With HSE, we obtain for geikielite (TiMgO3) (R-3, rhombohedral) a unit-cell volume (hexagonal axes) of 305.4 Å³ and a number of atoms in the cell of 30.

Calculations on Mo3Se4 (molybdenum selenide) (R-3, rhombohedral) with r²SCAN yield a unit cell volume (hexagonal axes) of 932.0 Å³ and a number of atoms in the cell of 42.

With MACE-MPA-0 (machine-learned potential), we obtain for wurtzite SnC a conventional cell volume of 65.23 Å³ and a number of formula units Z of 2.

Calculations on 3R-NbS2 with r2SCAN+D4 yield a unit cell volume (hexagonal axes, 9 atoms) of 179.5 Å³ and a volume per atom of 19.95 Å³.

Calculations on InGaSe2 (indium gallium selenide) (Pm, monoclinic) with SevenNet-l3i5+D3(BJ) (machine-learned potential) yield a cell volume V of 432.2 Å³ and a number of formula units Z of 4.

Calculations on Ti3GaC (titanium gallium carbide) (Pm-3m, cubic) with HSEsol+SOC yield a unit cell volume of 68.86 Å³, a number of atoms in the cell of 5 and a volume per atom of 13.77 Å³.

With r²SCAN, we obtain for half-Heusler ScPdSb (F-43m) a cell volume V (Z = 4) of 255.8 Å³.

With GGA-PBEsol, we obtain for InGaAl2N4 (indium gallium aluminum nitride) (I-4, tetragonal) a conventional cell volume of 188.6 Å³, a number of formula units Z of 2 and a volume per atom of 11.79 Å³.